DFT results

DFT (r2SCAN) run on NaInS in R-3m, rhombohedral finished: cell volume V (hexagonal axes) = 991.9 Å³, number of formula units Z = 12
DFT (r2SCAN) run on Fe7MnN in I-4m2, tetragonal finished: cell volume V (Z = 2) = 206.5 Å³
DFT (r2SCAN) run on Zn4Mg8Ca in I4/mmm, tetragonal finished: cell volume V = 525.5 Å³, number of atoms in the cell = 26
rVV10 run on ScGe3 in Cmcm, orthorhombic finished: cell volume V (16 atoms) = 309.6 Å³
SevenNet-l3i5 (machine-learned potential) run on GaRhSr2 in R3m, rhombohedral finished: cell volume V (hexagonal axes) = 411.0 Å³, number of formula units Z = 3
DFT (PBE) run on ErFe9Si4 in I4/mcm finished: cell volume V (56 atoms) = 683.8 Å³, volume per atom = 12.21 Å³
rev-vdW-DF2 run on PdTeSe in P3m1, trigonal finished: cell volume V = 66.51 Å³, number of atoms in the cell = 3, volume per atom = 22.17 Å³
DFT (r2SCAN) run on PdCaSi3 in Cmm2, orthorhombic finished: cell volume V = 370.6 Å³, number of atoms in the cell = 20, volume per atom = 18.53 Å³
r2SCAN+U run on Cs3PuNb2O8 in P-3m1 finished: cell volume V = 297.1 Å³, number of formula units Z = 1, volume per atom = 21.22 Å³
DFT (PBEsol) run on Mo4WGe10 in Fmmm, orthorhombic finished: cell volume V = 890.9 Å³, number of formula units Z = 4
OFR2 run on Rh7W in Fm-3m, cubic finished: cell volume V = 440.7 Å³, number of atoms in the cell = 32
SevenNet-0 (machine-learned potential) run on LuScCu2O2Se2 in P4mm finished: cell volume V (Z = 1) = 122.8 Å³
r2SCAN+rVV10 run on Mo2V5 in I4/mmm, tetragonal finished: cell volume V = 193.4 Å³, number of atoms in the cell = 14
DFT (r2SCAN) run on GaHfNi2 in Fm-3m, cubic finished: cell volume V = 217.8 Å³, number of formula units Z = 4
PBE+D3(BJ) run on Sc2Te3 in R-3m finished: cell volume V (hexagonal axes) = 426.2 Å³, number of formula units Z = 3
DFT (r2SCAN) run on MoSc2O6 in P42/mnm, tetragonal finished: cell volume V (18 atoms) = 210.2 Å³